Formula & Space group & Case & Theory & DOS within ~0.2 eV of E$_F$ [states/eV per atom] \\
\hline
Ga2 Pt1 Rh1 Ti2 & P-6m2 & under biaxial strain of +1.6% in the (0001) plane & v2-sregTM & 0.545 \\